Calculated properties

[r2SCAN+rVV10, with polar phonons by Feynman's polaron] LiSrP [P6_3/mmc]: large-polaron mass m_pol (holes) = 0.650 m_e